Computed values

Bi2Sc3Se [P-3m1] was studied in DFT-r2SCAN, where its total spin moment equals 0.00 μB/formula unit.